Simulation summary

Crystal  Symmetry  Theory  τm (holes) [fs]  Hole mobility μh along the tetragonal, trigonal or hexagonal c axis [cm² V⁻¹ s⁻¹]  Hole mobility μh along the most favorable axis, calculated with full matrix elements [cm² V⁻¹ s⁻¹]  Magnitude of the thermoelectric power α for hole doping of 10¹⁸ cm⁻³ within that model [uV/K]  Density of states effective mass m*d of holes from HSE06 bands [m₀]  ab-plane electron mobility μe for tetragonal, trigonal or hexagonal symmetry [cm² V⁻¹ s⁻¹]
tetragonal BeSiP2  I-42d, #122  PBEsol, with HSE06's band energies  89  320  320  470  1.09  560